Simulation summary

monoclinic Y2Pt6Al (C2/m, #12); r2SCAN; D(E) averaged from about 0.2 eV below to about 0.2 eV above EF: 0.420 states/eV per atom
rhombohedral yttrium monocarbide (R-3m, #166), in the unit cell of YB; PBEsol; D(E) averaged from about 0.2 eV below to about 0.2 eV above EF: 0.491 states/eV per atom; mean magnitude of the group velocity on the Fermi surface: 4.741 10⁵ m/s; Drude ħω_p (rms average over x, y and z): 4.977 eV; unscreened plasma energy in the basal plane: 5.940 eV; free-carrier plasma energy in the c direction: 1.936 eV; product of resistivity and electron mean free path, averaged over directions: 12.31 10⁻¹⁶ Ω m²
orthorhombic La2YBiTe2 (Imm2, #44), +2.4% [001] uniaxial strain; PBEsol; D(E) averaged from about 0.2 eV below to about 0.2 eV above EF: 0.562 states/eV per atom; strain-induced change in total energy: 2.851 meV/atom; σ_uniaxial (tensile > 0): 1.163 GPa
HoAu2 (I4/mmm), (001) surface, 4.5 Å film; PBEsol+U (remark: doubtful); D(E) averaged from about 0.2 eV below to about 0.2 eV above EF: 1.762 states/eV per atom
tetragonal Ir3Al (I4/mcm, #140), biaxially strained by +1% in the (001) plane; SG4; D(E) averaged from about 0.2 eV below to about 0.2 eV above EF: 0.803 states/eV per atom; strain-induced change in total energy: 3.721 meV/atom; mean in-plane stress (negative in compression): 4.072 GPa
Hf8Cr (I4/mmm); MS1; D(E) averaged from about 0.2 eV below to about 0.2 eV above EF: 1.375 states/eV per atom
monoclinic LaCoAl (C2/m, #12); MS-PBEl; D(E) averaged from about 0.2 eV below to about 0.2 eV above EF: 0.623 states/eV per atom
PtCo2Si2 (P4/mbm); LDA (VWN); D(E) averaged from about 0.2 eV below to about 0.2 eV above EF: 0.588 states/eV per atom
hexagonal MgTi2B6 (P6/mmm, #191); HSE06; D(E) averaged from about 0.2 eV below to about 0.2 eV above EF: 0.161 states/eV per atom; shear modulus (VRH average): 231.6 GPa; VRH-averaged elastic modulus E: 520.3 GPa; elastic constant C11: 621.1 GPa; elastic constant C12: 72.35 GPa; elastic constant C13: 67.43 GPa
orthorhombic TiW (Amm2, #38); r2SCAN; D(E) averaged from about 0.2 eV below to about 0.2 eV above EF: 1.007 states/eV per atom
TiCoPtZn (F-43m); LDA (remark: not the ground state); D(E) averaged from about 0.2 eV below to about 0.2 eV above EF: 0.715 states/eV per atom; mean magnitude of the group velocity on the Fermi surface: 2.857 10⁵ m/s; spin polarization around the Fermi energy: 4.59 %; largest local spin magnetic moment μ_spin: 0.560 μ_B
orthorhombic Dy2IrRu3Si4 (C222, #21); TASK; D(E) averaged from about 0.2 eV below to about 0.2 eV above EF: 1.168 states/eV per atom; spin polarization around the Fermi energy: -67.62 %; largest local spin magnetic moment μ_spin: 4.691 μ_B